Computed values

W3Se5S5 (P1)
functional: G0W0 with spin-orbit coupling
computed band gap: 2.0 eV

CaSn(BO3)2 (R-3)
functional: r2SCAN
highest phonon frequency: 1397 cm-1
highest longitudinal phonon frequency at gamma: 1397 cm-1
mean phonon frequency: 531 cm-1
Debye temperature of the mean phonon frequency: 1019 K
widest phonon gap: 267 cm-1
zero point energy: 98.8 meV/atom